Sc-Ni-Al compound ScNi3Al2 (#191); r2SCAN; quadrupole coupling size (Ni) 7.11 MHz; highest NQR line (Ni) 3.80 MHz; field gradient Vzz (Al) -2.69 ×10²¹ V/m²; field gradient's asymmetry (Al) 0.00; quadrupole coupling size (Al) 9.55 MHz; highest NQR line (Al) 2.86 MHz
AmHfKO6Zr (#8); r2SCAN; quadrupole coupling size (Hf) 869 MHz; highest NQR line (Hf) 182 MHz; field gradient Vzz (Zr) -5.48 ×10²¹ V/m²; field gradient's asymmetry (Zr) 0.68; quadrupole coupling size (Zr) 23.3 MHz; highest NQR line (Zr) 6.51 MHz
cesium potassium palladium fluoride (CsK2PdF5) (#127); r2SCAN; quadrupole coupling size (K) 2.98 MHz; highest NQR line (K) 1.61 MHz
As2CuGe (#122); r2SCAN; quadrupole coupling size (Ge) 1.44 MHz; highest NQR line (Ge) 0.241 MHz; field gradient Vzz (As) -13.4 ×10²¹ V/m²; field gradient's asymmetry (As) 0.83; quadrupole coupling size (As) 101 MHz; highest NQR line (As) 56.0 MHz
Ca-Cu-Zn-Sn compound CaCuZnSn2 (#119); r2SCAN; quadrupole coupling size (Cu) 6.92 MHz; highest NQR line (Cu) 3.46 MHz; field gradient Vzz (Zn) -2.03 ×10²¹ V/m²; field gradient's asymmetry (Zn) 0.00; quadrupole coupling size (Zn) 6.00 MHz; highest NQR line (Zn) 1.80 MHz
praseodymium cobalt boride (Pr5Co2B6) (#166); r2SCAN; quadrupole coupling size (B) 0.538 MHz; highest NQR line (B) 0.269 MHz
Sr2NI (P63/mmc); r2SCAN+rVV10; quadrupole coupling size (N) 0.526 MHz; highest NQR line (N) 0.394 MHz; field gradient Vzz (I) 17.7 ×10²¹ V/m²; field gradient's asymmetry (I) 0.00; quadrupole coupling size (I) 295 MHz; highest NQR line (I) 88.6 MHz
AsCuLaO (#129); r2SCAN; quadrupole coupling size (Cu) 3.20 MHz; highest NQR line (Cu) 1.60 MHz; field gradient Vzz (O) 0.85 ×10²¹ V/m²; field gradient's asymmetry (O) 0.00; quadrupole coupling size (O) 0.523 MHz; highest NQR line (O) 0.157 MHz
La-Mg-Pt-Sn compound La2MgPt4Sn3 (#115); r2SCAN; quadrupole coupling size (Mg) 4.87 MHz; highest NQR line (Mg) 1.46 MHz
CsLiPdF6 (P312); r2SCAN; quadrupole coupling size (Li) 0.020 MHz; highest NQR line (Li) 0.010 MHz; field gradient Vzz (F) 21.2 ×10²¹ V/m²; field gradient's asymmetry (F) 0.12
Nb-Ni-Au compound Nb2Ni2Au (#127); r2SCAN; quadrupole coupling size (Ni) 11.1 MHz; highest NQR line (Ni) 5.55 MHz
scandium rhenium silicide (Sc2ReSi2) (#127); r2SCAN; quadrupole coupling size (Re) 1590 MHz; highest NQR line (Re) 477 MHz; field gradient Vzz (Si) 1.63 ×10²¹ V/m²; field gradient's asymmetry (Si) 0.84
ScBC (Immm); r2SCAN; quadrupole coupling size (B) 0.408 MHz; highest NQR line (B) 0.207 MHz; field gradient Vzz (C) 1.30 ×10²¹ V/m²; field gradient's asymmetry (C) 0.01
cesium calcium indium iodide (Cs3CaIn3I8) (#166); r2SCAN+rVV10; quadrupole coupling size (Ca) 0.248 MHz; highest NQR line (Ca) 0.053 MHz; field gradient Vzz (In) 1.50 ×10²¹ V/m²; field gradient's asymmetry (In) 0.35; quadrupole coupling size (In) 27.9 MHz; highest NQR line (In) 4.61 MHz
Bi2ClO4Tm (#123); r2SCAN; quadrupole coupling size (O) 3.79 MHz; highest NQR line (O) 1.01 MHz